With r2SCAN, we obtain for Na2Mn3Cl8 (R-3m, No. 166) a calculated minimum direct band gap of 3.31 eV.
Calculations on elpasolite Cs2LiLaCl6 with HSE06 yield a calculated minimum direct band gap of 6.32 eV.
Calculations on inverse perovskite Sr3GeO (Pnma, No. 62) with HSE06 yield a calculated minimum direct band gap of 0.78 eV.
Calculations on Mn3V2WO9 (P63cm) with r2SCAN yield a calculated minimum direct band gap of 0.68 eV.
With HSE06, we obtain for SrAcO2I (Cmcm) a calculated minimum direct band gap of 4.36 eV, a ρ_calc of 6.04 g/cm^3 and a formation energy ΔEcp relative to the most competing phases of -20 meV per atom.
Calculations on N3Br (Pmc2_1, No. 26) with r²SCAN+D4 yield a calculated minimum direct band gap of 2.06 eV.
Calculations on AgF (P6_3/mmc, No. 194) with r2SCAN yield a calculated minimum direct band gap of 0.65 eV. In experiments on AgF (Fm-3m), the smallest direct gap is 4.63 eV (single crystal, direct transition at zone centre).
Calculations on Li4CaN2 (I4_1/amd, No. 141) with HSE06 yield a calculated minimum direct band gap of 2.44 eV.